Crystal	Space group	Case	Method	Result
La2MgRu	Cmcm	-	r2SCAN+rVV10	ΔE_hull 81 meV/atom; atomization energy per atom 4.41 eV per atom; total density of states (TDOS) at EF 0.72 per eV per atom; bare electronic specific heat coefficient γ 6.76 mJ/(mol K²); ρ_calc 5.74 g/cc
Cr₂MoSiO₆	P1	-	r2SCAN+U	phonon entropy Sph(50 K) 4 J/(mol K); phonon entropy Sph(100 K) 24 J/(mol K); phonon entropy Sph(200 K) 84 J/(mol K); phonon entropy Sph(298 K) 145 J/(mol K); phonon entropy Sph(600 K) 289 J/(mol K); phonon entropy Sph(1000 K) 408 J/(mol K)
SrLa₂O₄	Pnma	-	r2SCAN meta-GGA	constant-volume heat capacity (Cv, 50 K) 37.8 J/(mol K); constant-volume heat capacity (Cv, 100 K) 86.1 J/(mol K); constant-volume heat capacity (Cv, 200 K) 135.1 J/(mol K); constant-volume heat capacity (Cv, 298 K) 154.0 J/(mol K); constant-volume heat capacity (Cv, 600 K) 168.7 J/(mol K); constant-volume heat capacity (Cv, 1000 K) 172.2 J/(mol K)
MgSnO₃	R3c	-	r2SCAN, harmonic, at constant volume	harmonic heat capacity at 298 K by r2SCAN 92.5 J/(mol K)
Ni₆N	P3̄1m	-	PBEsol+DMFT	Sommerfeld constant 23.429 mJ/(mol K²)
Cu₃MgNi₄O₁₂	Im3̄	-	r2SCAN+U	ΔE_hull 92 meV/atom; total density of states (TDOS) at EF 0.18 per eV per atom; bare electronic specific heat coefficient γ 8.6 mJ/(mol K²); ρ_calc 5.91 g/cc
WNb₂S₄Se₂	P3m1	-	PBEsol+DMFT	Sommerfeld constant 16.344 mJ/(mol K²)
ZrMnGaC	P6̄m2	cell parameters taken from TiMnGaC	PBEsol+DMFT	Sommerfeld constant 10.996 mJ/(mol K²)